DFT-LDA predicts that cubic FNa3S (Pm-3m, cubic) has a unit cell volume (5 atoms) of 80.08 Å³ and a volume per atom of 16.02 Å³.

HSEsol predicts that Be7Se4S3 (C2) has a unit cell volume (28 atoms) of 435.4 Å³.